{"compound": "ordered TiSe0.5S2.5", "space_group": "Pm, monoclinic", "method": "HSE06+D3", "unit cell volume [Å³]": 152.5, "number of atoms in the cell": 8}
{"compound": "NaSbTe2", "space_group": "R-3m", "method": "PBEsol", "unit cell volume (hexagonal axes) [Å³]": 370.5, "number of formula units Z": 3}
{"compound": "LiYSe2", "space_group": "R3m, rhombohedral", "method": "r2SCAN", "unit cell volume (hexagonal axes) [Å³]": 291.0, "number of atoms in the cell": 12, "volume per atom [Å³]": 24.25}
{"compound": "Mn2ThU7N16", "space_group": "P4/mmm, tetragonal", "method": "r2SCAN", "unit cell volume [Å³]": 320.1, "number of atoms in the cell": 26, "volume per atom [Å³]": 12.31}
{"compound": "CoPt6Pd5", "space_group": "Cmmm, orthorhombic", "method": "EAM (force field)", "unit cell volume (24 atoms) [Å³]": 347.1}
{"compound": "ordered Mo0.5W0.5S2", "space_group": "P-6m2, hexagonal", "method": "PBE+D3(BJ)", "unit cell volume (6 atoms) [Å³]": 104.0}
{"compound": "Zn4NiMnGa2", "space_group": "P4/mmm, tetragonal", "method": "PBEsol", "remark": "not the ground state", "unit cell volume [Å³]": 109.7, "number of atoms in the cell": 8}
{"compound": "ordered Cs0.75Rb0.25F2", "space_group": "Immm, orthorhombic", "method": "r²SCAN+SOC", "unit cell volume [Å³]": 490.4, "number of atoms in the cell": 24}
{"compound": "SnSi", "space_group": "I-4m2, tetragonal", "method": "GFN1-xTB (tight binding)", "unit cell volume [Å³]": 75.61, "number of formula units Z": 2}
{"compound": "PbSi7", "space_group": "Cmm2", "method": "rev-vdW-DF2", "unit cell volume [Å³]": 380.2, "number of atoms in the cell": 16, "volume per atom [Å³]": 23.76}
{"compound": "Li2CdZnSb2", "space_group": "R3m, rhombohedral", "method": "r2SCAN", "unit cell volume (hexagonal axes, 18 atoms) [Å³]": 415.3, "volume per atom [Å³]": 23.07}
{"compound": "defect chalcopyrite CdAl2S4", "method": "PBE", "unit cell volume [Å³]": 325.7, "number of formula units Z": 2}
{"compound": "C15 HfNi2", "method": "PBEsol", "unit cell volume (24 atoms) [Å³]": 319.1, "volume per atom [Å³]": 13.30}
{"compound": "alpha-CdSO4", "space_group": "Pmn2_1, orthorhombic", "method": "PET-OMAD-S (machine-learned potential)", "unit cell volume (12 atoms) [Å³]": 147.9, "volume per atom [Å³]": 12.32}
{"compound": "C16H19BrN2O", "space_group": "P-1, triclinic", "method": "r²SCAN+rVV10", "unit cell volume [Å³]": 680.9, "number of atoms in the cell": 78}
{"compound": "B3 BeS", "method": "PBEsol", "unit cell volume [Å³]": 113.2, "number of atoms in the cell": 8}
{"compound": "TiNb6C2N5", "space_group": "Imm2, orthorhombic", "method": "HSE06", "unit cell volume (Z = 2) [Å³]": 294.4}
{"compound": "MgZn2O3", "space_group": "P3m1, trigonal", "method": "PBE", "unit cell volume (12 atoms) [Å³]": 147.5}
{"compound": "ThFe3Al2", "space_group": "P6/mmm, hexagonal", "method": "r2SCAN", "unit cell volume [Å³]": 98.52, "number of formula units Z": 1}
{"compound": "Co7Ag", "space_group": "Fmm2, orthorhombic", "method": "PET-OMat-S (machine-learned potential)", "unit cell volume [Å³]": 374.3, "number of atoms in the cell": 32}
{"compound": "cubic BaTiO3", "space_group": "Pm-3m, cubic", "method": "CHGNet 0.3.0 (machine-learned potential)", "unit cell volume (Z = 1) [Å³]": 65.75, "volume per atom [Å³]": 13.15}
{"compound": "Ti2Ru6C", "space_group": "Fm-3m, cubic", "method": "PBEsol", "unit cell volume [Å³]": 468.2, "number of atoms in the cell": 36}
{"compound": "Au2O3Se3S", "space_group": "C2/m", "method": "r²SCAN+rVV10", "unit cell volume [Å³]": 682.9, "number of atoms in the cell": 36}
{"compound": "Mg3CdO4", "space_group": "P-6m2", "method": "revPBE0", "unit cell volume [Å³]": 100.9, "number of formula units Z": 1, "volume per atom [Å³]": 12.61}